Computed values

TaNi5Te2 (I4/mmm); r²SCAN+rVV10; volume of the unit cell: 267.0 Å³; number of atoms in the cell: 16
AgLaSrSTe2 (Cmcm, No. 63); r²SCAN; volume of the unit cell: 716.5 Å³; number of formula units Z: 4
AuLaSTe (R-3m, No. 166); r²SCAN+D3(BJ); volume of the unit cell (hexagonal axes, Z = 6): 676.2 Å³
Mg3S2Se (R3m, No. 160); LDA (remark: doubtful: the cell isn't fully relaxed); volume of the unit cell (hexagonal axes, Z = 3): 423.6 Å³; volume per atom: 23.53 Å³
Cu2CdSiO4 (Pmn21); PBEsol; volume of the unit cell (16 atoms): 188.1 Å³; volume per atom: 11.76 Å³
CsGe6Nb24Te24 (P-62m); r²SCAN+rVV10; volume of the unit cell (Z = 1): 1563 Å³
Au4AgMg2Sr (R-3m, No. 166); r²SCAN; volume of the unit cell (hexagonal axes): 512.6 Å³; number of atoms in the cell: 24
Co5Fe (Cmmm, No. 65); MACE-MPA-0 (machine-learned potential); volume of the unit cell (Z = 2): 133.6 Å³
Ti3ZrO8 (Cm, No. 8); r²SCAN; volume of the unit cell: 304.5 Å³; number of formula units Z: 2; volume per atom: 12.69 Å³
Al2O3 (aluminum(III) oxide) (Pbcn, No. 60); r²SCAN; volume of the unit cell: 166.4 Å³; number of formula units Z: 4
LiNa2SbO4 (P-6m2, No. 187); r²SCAN+D3(BJ); volume of the unit cell: 99.97 Å³; number of atoms in the cell: 8
GaPOSe3 (P1); r²SCAN; volume of the unit cell: 145.9 Å³; number of atoms in the cell: 6
NiBa2O2F2 (I4/mmm, No. 139); PBEsol; volume of the unit cell: 226.4 Å³; number of atoms in the cell: 14
HgCdAsF (P-6m2, No. 187); PBE+D3; volume of the unit cell (Z = 1): 94.55 Å³; volume per atom: 23.64 Å³
K8Ba8Nb8TeS31 (Pm); HSEsol; volume of the unit cell: 1598 Å³; number of atoms in the cell: 56; volume per atom: 28.54 Å³
TaAsO (C2/m, No. 12); SevenNet-l3i5 (machine-learned potential); volume of the unit cell (24 atoms): 485.3 Å³
RhMgSr2O6 (I4/m, No. 87); HSE06; volume of the unit cell: 241.2 Å³; number of atoms in the cell: 20
InAgSTe (P1, No. 1); PBE; volume of the unit cell (Z = 4): 477.6 Å³
antiperovskite Sr3SbN (Pm-3m, No. 221); r²SCAN+rVV10; volume of the unit cell: 137.6 Å³; number of formula units Z: 1
Nb2VC2 (R-3m); r²SCAN; volume of the unit cell (hexagonal axes): 180.3 Å³; number of formula units Z: 3
rock salt indium monoantimonide; r²SCAN; volume of the unit cell: 223.6 Å³; number of atoms in the cell: 8
Ni9Ti2Zr4 (Cm, No. 8); r²SCAN; volume of the unit cell (30 atoms): 424.1 Å³
CuLaBaTe3 (Pnma, No. 62); r²SCAN; volume of the unit cell: 773.8 Å³; number of atoms in the cell: 24
AlGaNP (P3m1, No. 156); HSE06; volume of the unit cell: 121.6 Å³; number of atoms in the cell: 8